Simulation summary

[r²SCAN] cubic Ga₇AlSb₈ in F4̄3m: band edge's slope at 300 K (valence edge at a fixed lattice) = 0.14 meV/K, band edge's zero point shift (valence edge at a fixed lattice) = 14 meV, band edge's shift at 300 K (valence edge at a fixed lattice) = 45 meV
[r²SCAN] monoclinic TmAcW₂N₆ in C2/c: band edge's slope at 300 K (valence edge at a fixed lattice) = 0.18 meV/K, band edge's zero point shift (valence edge at a fixed lattice) = 108 meV, band edge's shift at 300 K (valence edge at a fixed lattice) = 142 meV